First-principles data

We ran DD-RSH-CAM on FeC6Ge2N6 [P-3] (at 2 GPa) (remark: doubtful: the cells may differ in a second way, such as a distortion that only some of them made, so their differences needn't come from the stated change) and found that its theoretical direct band gap is 6.272 eV.

When Ba3SrTa2O9 [P-3m1] is calculated with MACE-MPA-0 (machine-learned potential), the minimum optical phonon frequency ω_min at the Γ point (imaginary modes negative) is -86.50 1/cm.